Simulation summary

HSE06+SOC predicts that the In₀.₁₂₅Al₀.₈₁₂₅Ga₀.₀₆₂₅As₀.₀₆₂₅P₀.₉₃₇₅/aluminum phosphide interface, coherently strained to (001)-oriented In₀.₁₂₅Al₀.₈₁₂₅Ga₀.₀₆₂₅As₀.₀₆₂₅P₀.₉₃₇₅ has an electron barrier from the first layer into the second of -0.171 eV, a hole barrier from the first layer into the second of 0.145 eV, a calculated first layer's gap of 2.15 eV and a calculated second layer's gap of 2.13 eV.
HSE06+SOC predicts that GaAs/In0.1875Ga0.8125As0.75P0.25 on GaAs(001) has an electron barrier from the first layer into the second of -0.053 eV, a hole barrier from the first layer into the second of 0.063 eV, a calculated first layer's gap of 1.304 eV and a calculated second layer's gap of 1.314 eV.